DFT results

| Formula | Symmetry | Functional | Result |
|---|---|---|---|
| NaAuF4 | I4/mcm, #140 | r2SCAN | unit-cell volume 328.8 Å³; number of atoms in the cell 24 |
| Li4RaSb2 | R-3m, #166 | HSE06 | conventional cell volume (hexagonal axes, Z = 3) 534.3 Å³ |
| CdGeAsP | I212121 | SOGGA | cell volume V 372.1 Å³; number of atoms in the cell 16 |
| MoCr8 | I4/mmm, #139 | r2SCAN | conventional cell volume (18 atoms) 213.3 Å³; volume per atom 11.85 Å³ |
| cubic perovskite CsCdCl3 | - | PET-OMat-S (machine-learned potential) | cell volume 151.5 Å³; number of formula units Z 1 |
| ZrSiO4 | P4/nbm, #125 | PBE | volume of the unit cell 120.2 Å³; number of formula units Z 2 |
| Y6AsTe2Se3 | C2/m, #12 | r2SCAN+rVV10 | cell volume 614.4 Å³; number of formula units Z 2 |
| Fe6Co3SiGe2 | C2/m | PET-OMat-S (machine-learned potential) | volume of the unit cell 278.7 Å³; number of atoms in the cell 24 |
| NaLi6Au5 | Immm, #71 | r2SCAN | volume of the conventional unit cell (Z = 2) 375.8 Å³; volume per atom 15.66 Å³ |
| HfVS4 | P2/m, #10 | PBE+D3(BJ) | volume of the unit cell 113.2 Å³; number of atoms in the cell 6 |
| Mg2MnWO6 | R3, #146 | r2SCAN+rVV10 | conventional cell volume (hexagonal axes, 30 atoms) 320.4 Å³; volume per atom 10.68 Å³ |
| Zn2C | Fm-3m, #225 | PBEsol | unit-cell volume 134.9 Å³; number of formula units Z 4 |
| HgCd3Te4 | I-42m, #121 | r2SCAN+rVV10 | volume of the conventional unit cell 554.1 Å³; number of formula units Z 2; volume per atom 34.63 Å³ |
| YPt4In2 | I4/mmm | r2SCAN | cell volume V (Z = 2) 261.8 Å³ |
| Na3Li2CoO4 | Pmn21, #31 | PBE+U | volume of the unit cell (Z = 2) 239.2 Å³ |
| zinc-blende SnGe | - | MACE-MPA-0 (machine-learned potential) | cell volume V (8 atoms) 227.8 Å³ |
| TiV2C3 | C2/m, #12 | r2SCAN | unit cell volume 222.5 Å³; number of atoms in the cell 24 |
| Y3Cu8In | R3m, #160 | r2SCAN | unit-cell volume (hexagonal axes) 583.2 Å³; number of formula units Z 3; volume per atom 16.20 Å³ |
| HfSnS3 | Pnma, #62 | r2SCAN+rVV10 | unit cell volume 453.2 Å³; number of atoms in the cell 20 |
| InGa2As2Bi | P3m1, #156 | PET-OMat-S (machine-learned potential) | unit-cell volume 172.4 Å³; number of atoms in the cell 6; volume per atom 28.73 Å³ |
| MgO | Fm-3m | PBEsol | unit-cell volume 74.61 Å³; number of formula units Z 4 |
| SnF3 | Fm-3m, #225 | r2SCAN | unit cell volume 660.1 Å³; number of atoms in the cell 32 |
| K3RhCl6 | P21/c | r2SCAN+rVV10 | unit cell volume (20 atoms) 536.8 Å³; volume per atom 26.84 Å³ |
| orthorhombic ZnGeN2 | - | revPBE | unit cell volume 191.1 Å³; number of formula units Z 4 |